Within DFT-PBEsol, HfTiSn₂C₄ (space group No. 156) (remark: doubtful) is found to have a static ε_r of 18.7.
YScIn₂O₆ (space group No. 146) was studied in DFT (r2SCAN), where its static ε_r equals 14.5.
LiO2Cl (space group C2/c) was studied in DFT-PBEsol, where its static ε_r equals 8.3.
Within DFT (r2SCAN), KOH (space group No. 14) is found to have a static ε_r of 7.8.
Within r2SCAN and r2SCAN+rVV10, CuIn₃P₂Te₂ (space group No. 115) is found to have a static ε_r of 13.9.
Ag₂InGaO₄ (space group No. 166) (1 + 1 superlattice) was studied in DFT-PBEsol (remark: doubtful), where its static ε_r equals 10.7.
Within DFT-PBEsol, cubic CaSiO₃ perovskite (+3% biaxial strain in the (110) plane) is found to have a static ε_r of 32.4. In the lab, unstrained CaSiO3 (wollastonite, P-1) shows a static permittivity of 6.
SrCa4O5 (space group C2/m) was studied in DFT (r2SCAN), where its static ε_r equals 15.4.
Within DFT (r2SCAN), Ag₃AuSe₂ (space group No. 155) is found to have a static ε_r of 18.6.
SnSi7C8 (space group F-43m) was studied in DFT-PBEsol, where its static ε_r equals 11.0.
Within DFT (LDA), Be4Se3O (space group P-43m) (+1% uniaxial strain along [110]) is found to have a static ε_r of 9.6.
Within DFT-PBEsol, CsYIn₂BrCl₅ (space group No. 1) is found to have a static ε_r of 11.7.